Simulation summary

W2IrCu [Fmmm]; r²SCAN+SOC; cell volume: 230.0 Å³; number of atoms in the cell: 16
antiperovskite Mg3NBi; r2SCAN; cell volume V (Z = 1): 84.94 Å³